Calculations on La3Pa2UN6 (C2/m) with DFT-r2SCAN yield a net magnetic moment μ of 0.00 μB/atom.

Calculations on Au1 Ni3 (P6₃/mmc) (cell parameters taken from Ni₃In) with DFT-HSE06 yield a net magnetic moment μ of 0.72 μB/atom. Experimentally, unstrained Ni0.75Au0.25 (alloy, Fm-3m) has a saturation moment per atom of 0.32 μB (quenched solid solution, from saturation magnetisation extrapolated to 0 K).